Within PBEsol, c-Zr3N4 [I-43d] is found to have a unit cell volume (Z = 4) of 301.4 Å³.